Computed values

## Lu3TaO7 (C2221)
r²SCAN results
centre wavenumber of the strongest Raman band: 813 cm-1
% of total integrated Raman intensity in the dominant peak: 28
absolute Raman scattering efficiency of the strongest line: 170 ×10⁻⁹ per cm per sr
spectrally integrated Raman efficiency (all bands): 590 ×10⁻⁹ per cm per sr
mean optical dielectric constant: 4.28

## cubic yttrium(III) oxide (Ia-3, no. 206), (Al_Y + Si_Y) complex
HSE results
remark: some electrons of Al_Y–Si_Y(-2) may be the host's own
binding energy (> 0 is attractive) for Al_Y′ + Si_Y′ → (Al_Y–Si_Y)′′: 0.36 eV

## HfV4O6 (C2)
r²SCAN+U results
volume: 11.0 A^3/atom

## rhombohedral NaLi2As (R3m, no. 160)
HSE results
computed E_g (direct): 0.951 eV